{"compound": "Ba3CdFe2O6 (barium cadmium iron oxide)", "space_group": "C2/m", "method": "vdW-DF-cx", "unit-cell volume (Z = 2) [Å³]": 378.9}
{"compound": "Re3B", "space_group": "Cmcm", "method": "PBE", "unit-cell volume [Å³]": 200.3, "number of formula units Z": 4}
{"compound": "intermetallic Rh3Al4", "space_group": "Cmmm", "method": "r2SCAN", "unit-cell volume [Å³]": 205.7, "number of formula units Z": 2}
{"compound": "ordered Ga0.25Al0.25In0.5P0.25As0.75", "space_group": "Pmm2", "method": "r2SCAN-L", "unit-cell volume [Å³]": 199.6, "number of atoms in the cell": 8}
{"compound": "strontium gallium sulfide", "space_group": "Fddd", "method": "optB86b-vdW", "unit-cell volume (Z = 32) [Å³]": 5228}
{"compound": "Ti4MoCo", "space_group": "Amm2", "method": "r2SCAN", "unit-cell volume [Å³]": 184.7, "number of atoms in the cell": 12}
{"compound": "intermetallic TiRhAl2", "space_group": "P4mm", "method": "r2SCAN", "unit-cell volume (Z = 1) [Å³]": 59.01}
{"compound": "Co3Al2Si (cobalt aluminum silicide)", "space_group": "P4/mmm", "method": "BEEF-vdW", "unit-cell volume [Å³]": 68.15, "number of formula units Z": 1}
{"compound": "YScAlN3 (yttrium scandium aluminum nitride)", "space_group": "P3m1", "method": "PET-OMat-S+D3(BJ) (machine-learned potential)", "unit-cell volume [Å³]": 67.43, "number of atoms in the cell": 6}
{"compound": "MgCdZn2Te4", "space_group": "I-42m", "method": "r2SCAN", "unit-cell volume (16 atoms) [Å³]": 503.2}
{"compound": "Sr2CdZnO2S2", "space_group": "P3m1", "method": "SCAN+rVV10", "unit-cell volume [Å³]": 161.2, "number of formula units Z": 1}
{"compound": "Ga2As2HBr", "space_group": "R3m", "method": "r2SCAN+rVV10", "unit-cell volume (hexagonal axes) [Å³]": 400.7, "number of formula units Z": 3, "volume per atom [Å³]": 22.26}